r2SCAN+U gives Fe<sub>2</sub>Pt<sub>2</sub>O<sub>7</sub> (Fd-3m) (temp. 300 K) a cubic forces at classical thermal displacements percent of harmonic of 11, a four phonon percent of heat carrying phonons scattering of 10 and a tunnelling percent of conductivity of 10. r2SCAN+U predicts that ZnFeSi<sub>2</sub>O<sub>6</sub> (C2/c) (temp. 600 K) has a cubic forces at classical thermal displacements percent of harmonic of 20, a four phonon percent of heat carrying phonons scattering of 14 and a tunnelling percent of conductivity of 25.